HgInAsSe (Cm) was studied in HSE06 hybrid DFT, where its unit cell volume (8 atoms) equals 231.2 Å³ and its volume per atom equals 28.90 Å³. Within MACE-MPA-0 (machine-learned potential), Hg$_4$Ag$_5$ (I4/mmm) is found to have a unit cell volume (Z = 2) of 361.7 Å³ and a volume per atom of 20.10 Å³. Si$_5$C$_3$ (Cm) was studied in MEAM (force field), where its unit cell volume (Z = 2) equals 203.0 Å³. BaSrAl$_2$Ga$_2$O$_8$ (P$\bar{3}$) was studied in r2SCAN meta-GGA, where its unit cell volume equals 196.7 Å³ and its number of atoms in the cell equals 14. HfRuNiSi$_2$ (I$\bar{4}$m2) was studied in HISS, where its unit cell volume (Z = 2) equals 140.2 Å³ and its volume per atom equals 14.02 Å³. OsSe$_6$ (C2/c) was studied in r²SCAN+rVV10, where its unit cell volume (Z = 8) equals 1356 Å³. Sr$_3$CoC$_3$P$_2$N (Pm) was studied in GGA-PBEsol, where its unit cell volume equals 398.4 Å³ and its number of atoms in the cell equals 20. In$_2$Pd$_3$Zn (P4/mmm) was studied in r2SCAN meta-GGA, where its unit cell volume equals 97.59 Å³, its number of atoms in the cell equals 6 and its volume per atom equals 16.27 Å³. Ba$_3$SrSn$_2$O$_8$ (Amm2) was studied in rigid-ion Morse (force field), where its unit cell volume (28 atoms) equals 449.4 Å³. Within MS2, B2 ScAg is found to have a unit cell volume (2 atoms) of 39.46 Å³ and a volume per atom of 19.73 Å³. Within r2SCAN meta-GGA, TaNbMo$_2$As$_8$ (P1) is found to have a unit cell volume of 211.1 Å³ and a number of atoms in the cell of 12. Mg$_2$SeCl$_2$ (P$\bar{3}$m1) was studied in DFT-LDA, where its unit cell volume (Z = 1) equals 103.6 Å³ and its volume per atom equals 20.73 Å³. Ga$_4$NP$_3$ (Amm2) was studied in r²SCAN+rVV10, where its unit cell volume equals 283.3 Å³ and its number of formula units Z equals 2. rock-salt CaO (Fm-3m) was studied in DFT-LDA, where its unit cell volume equals 104.4 Å³, its number of atoms in the cell equals 8 and its volume per atom equals 13.05 Å³. Within GGA-PBE, TmMnCu12 (Fm-3c) is found to have a unit cell volume (Z = 8) of 1543 Å³ and a volume per atom of 13.78 Å³. Within r2SCAN meta-GGA, TiTaC (R$\bar{3}$m) is found to have a unit cell volume (hexagonal axes, Z = 6) of 242.8 Å³ and a volume per atom of 13.49 Å³. Within GGA-PBEsol, MnGa$_4$ (Im$\bar{3}$m) is found to have a unit cell volume of 169.6 Å³ and a number of formula units Z of 2. Ac$_4$P$_3$Se (Cmmm) was studied in r2SCAN meta-GGA, where its unit cell volume (16 atoms) equals 501.6 Å³. Within r2SCAN meta-GGA, Y$_2$NiMnO$_6$ (P2$_1$/c) is found to have a unit cell volume (Z = 2) of 215.4 Å³. Within GGA-PBEsol, KAgO (I4/mmm) is found to have a unit cell volume (Z = 8) of 517.2 Å³. InGaScAlSe$_6$ (R3) was studied in GGA-PBEsol, where its unit cell volume (hexagonal axes) equals 678.1 Å³ and its number of atoms in the cell equals 30. Within N12-SX, Ta6PdPt (Pm-3) is found to have a unit cell volume of 140.0 Å³ and a number of atoms in the cell of 8. ScHfO$_2$Br$_2$ (Pmm2) was studied in HSE06+D3, where its unit cell volume (Z = 2) equals 235.3 Å³. Within rigid-ion Morse (force field), Ba$_2$TiSnO$_6$ (Pmm2) (remark: doubtful) is found to have a unit cell volume (Z = 1) of 134.4 Å³.